Simulation summary

SnIrO<sub>4</sub> (P2/c, #13); r²SCAN+rVV10; theoretical density: 9.22 g/cm³; formation energy with respect to competing phases: 143 meV/atom; E<sub>coh</sub>: 5.07 eV per atom
CeCr(BO<sub>3</sub>)<sub>2</sub> (R-3, #148); r²SCAN+U; heat of formation: -2.97 eV per atom
LiCuGa<sub>2</sub>Se<sub>4</sub> (I-42m, #121); DFT (r2SCAN); conduction-band density-of-states effective mass: 0.16 mₑ; N<sub>C</sub> (300 K): 1.6e+18 per cm³; energy separation between the two lowest conduction bands: 1.37 eV; effective mass of a hole (m*<sub>h</sub>): 0.89 mₑ; density of states effective mass of holes: 2.2 mₑ; valence band effective density of states N<sub>v</sub> at 300 K: 8.3e+19 per cm³
Ti<sub>6</sub>CuZn (P4/mmm, #123); DFT (r2SCAN); ω<sub>p</sub>: 2.27 eV; root-mean-square Fermi velocity: 1.59 ×10⁵ m/s; product of electrical resistivity ρ and carrier mean free path λ: 17.3 ×10⁻¹⁶ Ω m²; minimum plasma energy ħω_p: 2.04 eV; largest principal plasma frequency: 2.37 eV; best-axis ρλ: 16.1 ×10⁻¹⁶ Ω m²
Li<sub>4</sub>RaSb<sub>2</sub> (R-3m, #166); revTPSS; volume: 25.6 Å^3/atom
Fe<sub>2</sub>InSe<sub>2</sub> (I4/mmm, #139); PET-OMat-S (machine-learned potential); heat of formation: -0.16 eV per atom
NiSnO<sub>3</sub> (R-3, #148), -1.5% uniaxial deformation along [11-20]; hybrid DFT (HSE06); net magnetic moment μ: 0.40 Bohr magnetons per atom
EuCl2 (Pnma); r²SCAN+rVV10; average phonon frequency of the Eu atoms: 81 1/cm; average phonon frequency of the Cl atoms: 164 1/cm
LiAuF5 (P-1); DFT (r2SCAN); electron effective mass: 25.00 mₑ
PbCdSeTe (P2/m); DFT (r2SCAN); volume: 28.9 Å^3/atom
La<sub>2</sub>Pd<sub>2</sub>Si (C2/c, #15); DFT (r2SCAN); absolute value of eQV_zz/h at the palladium nucleus: 354 MHz; highest Pd NQR frequency: 106 MHz; principal EFG component V<sub>zz</sub> at the Si site: 1.72 ×10²¹ V/m²; EFG asymmetry parameter η at the Si site: 0.08
CaSi2B2O8 (Pnma), at 600 K; DFT (r2SCAN); cubic anharmonic force as a percentage of the harmonic force at classical thermal displacements: 17; four-phonon percentage of the total scattering rate of heat-carrying phonons: 12; tunnelling contribution as a percentage of thermal conductivity: 27
Pd2Pt2Cu (Immm); DFT (r2SCAN); principal EFG component V<sub>zz</sub> at the Pd site: 1.35 ×10²¹ V/m²; EFG asymmetry parameter η at the Pd site: 0.95; absolute value of eQV_zz/h at the palladium nucleus: 21.6 MHz; highest Pd NQR frequency: 5.75 MHz; principal EFG component V<sub>zz</sub> at the Cu site: -0.82 ×10²¹ V/m²; EFG asymmetry parameter η at the Cu site: 0.87
NbRuPd<sub>2</sub> (Pmma, #51); DFT (r2SCAN); average Bader volume of Nb: 12.7 Å^3; average Bader volume of Ru: 16.9 Å^3; average Bader volume of Pd: 15.5 Å^3
P6/mmm NbAu2(10-10) on Cmc21 Ag2GeS3(100); r²SCAN+rVV10; shortest interatomic distance across the interface: 2.33 Å; interface dipole: -1.07 eV
MgFeV(P<sub>2</sub>O<sub>7</sub>)<sub>2</sub> (P1, #1); r²SCAN+U; n(Fe 3d) per atom summed over filled states: 5.6; occupied Fe 3d band center relative to the valence band maximum: -7.40 eV; n(V 3d) per atom summed over filled states: 3.0; occupied V 3d band center relative to the valence band maximum: -2.17 eV; n(P 3p) per atom summed over filled states: 1.1; occupied P 3p band center relative to the valence band maximum: -6.99 eV
C18H20N2O4S2 (P-1); r²SCAN+rVV10; single-crystal elastic constant C11: 22.5 GPa; single-crystal elastic constant C12: 15.5 GPa; single-crystal elastic constant C13: 9.3 GPa; single-crystal elastic constant C22: 45.9 GPa; single-crystal elastic constant C23: 17.7 GPa; single-crystal elastic constant C33: 20.0 GPa
BaIr<sub>2</sub>In<sub>8</sub> (C2/m, #12); DFT (r2SCAN); principal EFG component V<sub>zz</sub> at the Ba site: -4.59 ×10²¹ V/m²; EFG asymmetry parameter η at the Ba site: 0.00; absolute value of eQV_zz/h at the barium nucleus: 26.2 MHz; highest Ba NQR frequency: 13.1 MHz
CuC<sub>3</sub>N<sub>3</sub>H<sub>4</sub>Br (P-1, #2), electron carriers; HSE06 + SOC; Seebeck coefficient at 300 K and a carrier concentration of 1e+18 cm⁻³: -693 μV/K; Seebeck coefficient at 300 K and a carrier concentration of 1e+19 cm⁻³: -495 μV/K; Seebeck coefficient at 300 K and a carrier concentration of 1e+20 cm⁻³: -300 μV/K; Seebeck coefficient at 300 K and a carrier concentration of 1e+21 cm⁻³: -123 μV/K
BaMg<sub>2</sub>Ag<sub>4</sub> (I4/mmm, #139), (101) surface, terminated by a half-occupied layer of Ba, with Mg beneath; DFT (r2SCAN); out-of-plane displacement of outer barium atoms (positive away from the slab centre): -0.07 Å
Mg2Cd2HgSe5 (Imm2); DFT (PBEsol) (remark: without LO-TO splitting); highest phonon wavenumber at q = 0 (without LO–TO splitting): 285 1/cm
PuAu<sub>2</sub>Zn<sub>3</sub> (P6/mmm, #191); DFT (r2SCAN); bandwidth of hyperbolic dispersion: 0.00 eV; absorptive part ε<sub>2</sub> of the interband dielectric function averaged from 800 to 2500 nm: 44
La<sub>2</sub>PdCuZn<sub>4</sub> (Amm2, #38); DFT (r2SCAN); average Bader volume of La: 22.3 Å^3; average Bader volume of Pd: 21.4 Å^3; average Bader volume of Cu: 17.2 Å^3; average Bader volume of Zn: 18.1 Å^3
ordered SrMg<sub>0.5</sub>Zn<sub>1.5</sub>Ga<sub>2</sub> (P-4m2, #115); DFT (r2SCAN); n(Zn 3d) per atom summed over filled states: 9.9; Zn 3d-band center vs. E<sub>F</sub> (occupied states): -7.35 eV; n(Ga 4s) per atom summed over filled states: 1.5; Ga 4s-band center vs. E<sub>F</sub> (occupied states): -6.05 eV; n(Ga 4p) per atom summed over filled states: 3.1; Ga 4p-band center vs. E<sub>F</sub> (occupied states): -2.14 eV
Na4LaY3Te8 (R-3m); r²SCAN+rVV10; formation energy relative to the convex hull: 5 meV/atom; E<sub>coh</sub>: 4.20 eV per atom; theoretical density: 4.94 g/cm³; energy of formation including the spin-orbit interaction: -1.581 eV per atom
CsZnP (P6<sub>3</sub>/mmc, #194); full matrix elements in PBEsol, on HSE06's bands; full-matrix-element electron mobility: 130 cm2/V·s
C<sub>12</sub>H<sub>10</sub>N<sub>2</sub>O<sub>7</sub>S<sub>2</sub>Zn<sub>2</sub> (P-1, #2); r²SCAN+rVV10; single-crystal elastic constant C45: -4.7 GPa; single-crystal elastic constant C46: -4.0 GPa; single-crystal elastic constant C56: 2.2 GPa
Be<sub>2</sub>AlGe<sub>2</sub>N<sub>5</sub> (P2<sub>1</sub>, #4); DFT (r2SCAN); theoretical density: 4.58 g/cm³; formation energy with respect to competing phases: 10 meV/atom; E<sub>coh</sub>: 5.22 eV per atom
KBaUBr<sub>6</sub> (P-31c, #163); r²SCAN+U shifted to the HSE06 gap; n<sub>⊥c</sub> (λ = 589 nm): 1.77; index of refraction for c-polarized light (589 nm): 1.74
EuAuGe (P-6m2, #187); LDA (VWN); net magnetic moment μ: 2.27 Bohr magnetons per atom
PbB<sub>2</sub>SnO<sub>6</sub> (R-3, #148); DFT (PBEsol); softest optical mode frequency at q = 0 (negative if unstable): 83.37 1/cm; mean clamped-ion dielectric constant: 4.043; zero-frequency electronic refractive index (directional average): 2.011; optical birefringence (extraordinary minus ordinary): -0.105
film of Fm-3m PaAs(100) on I4<sub>1</sub>/a BaMoO<sub>4</sub>(001); r²SCAN+rVV10 with HSE06 band edges (remark: this method failed a lab check: a barrier's change between two metals on one substrate); n-SBH: 0.726 eV; p-SBH: 4.80 eV